Computed values

At the TM level, TaMnPt6 in P4/mmm (remark: doubtful: it includes the strain energy of another functional's geometry) shows a ΔE_f of -0.58 eV per atom.